DFT results

| compound | symmetry | system | method | remark | energy of formation [eV/atom] | expt. |
|---|---|---|---|---|---|---|
| B2 VRu | Pm-3m | started as CsCl type | DFT (LDA) | - | -0.19 | - |
| S2ScTl | P6_3/mmc, #194 | - | r2SCAN+rVV10 | - | -1.61 | - |
| AuMg4Rh | P4/mmm, #123 | - | DFT-PBEsol | - | -0.40 | - |
| MgMnRu2 | P4/mmm, #123 | - | DFT-r2SCAN | - | -0.02 | - |
| ScCuSi | Pnma | - | DFT-PBEsol | - | -0.71 | - |
| Ag3Au2Zn8 | R-3m | - | DFT-r2SCAN | - | -0.04 | - |
| O6STe | P2_1, #4 | - | r2SCAN+D4 | - | -1.05 | - |
| CuFeO5P | Pnma, #62 | - | r2SCAN+U | - | -1.87 | - |
| Hf2Ga | I4/mmm | - | RPA@r2SCAN | - | -0.34 | - |
| F6InLiTl2 | Fm-3m, #225 | - | DFT-r2SCAN | - | -2.56 | - |
| La2Ni2Y3 | C2/m, #12 | - | DFT-r2SCAN | - | -0.19 | - |
| HfN2Ti3 | Amm2, #38 | - | DFT-r2SCAN | - | -1.41 | - |
| Ni2Cu2Al3 | I4mm | - | DFT-PBEsol | - | -0.42 | - |
| Mo3S4Se6W2 | Cm, #8 | - | rev-vdW-DF2 | doubtful: it includes the strain energy of another functional's geometry | -0.77 | - |
| Hf4O32RuSr23 | Cmmm, #65 | - | r2SCAN0 | - | -3.08 | - |
| Al2BaP2 | P2_1/c, #14 | - | DFT-r2SCAN | - | -0.91 | - |
| N2WZr2 | P4/nmm, #129 | - | DFT-r2SCAN | - | -1.53 | - |
| CuSc2Tc | Fm-3m, #225 | - | DFT-r2SCAN | - | -0.24 | - |
| Ag4Cu | Immm, #71 | - | PET-MAD-S 1.6 (machine-learned potential) | - | 0.07 | - |
| Br5LiScTl | C2/c, #15 | - | r2SCAN+rVV10 | - | -1.62 | - |
| RbKMg2P2 | P4mm | - | PET-OMat-S (machine-learned potential) | - | -0.64 | - |
| Co2LuNi | P4/mmm, #123 | - | PET-OMat-S (machine-learned potential) | - | -0.10 | - |
| GeO2 | Pbca, #61 | - | TPSS | - | -1.69 | GeO2 (phase not stated): formation enthalpy -138.7 kcal/mol (crystalline) |
| HLiO6V2 | C2/c, #15 | - | DFT-r2SCAN | - | -2.25 | - |
| Ba2CuHfSe5 | Cmc2_1, #36 | - | r2SCAN+rVV10 | - | -1.60 | - |
| CdMoN2 | P63mc | - | DFT (LDA) | doubtful: it includes the strain energy of another functional's geometry | -0.42 | - |
| In2Pd8S | P4/mmm, #123 | - | DFT-r2SCAN | - | -0.45 | - |
| GaRhSc | Pnma, #62 | - | DFT-r2SCAN | - | -0.92 | - |
| HgIn4SeTe2 | P2/m, #10 | - | r2SCAN+rVV10 | - | -0.34 | - |
| Al2IrO6 | P4_2/mnm, #136 | - | DFT-r2SCAN | - | -2.13 | - |
| In2Y | I4_1/amd, #141 | - | DFT-r2SCAN | - | -0.56 | - |
| HfTaTc2 | Fm-3m, #225 | - | DFT-r2SCAN | - | -0.56 | - |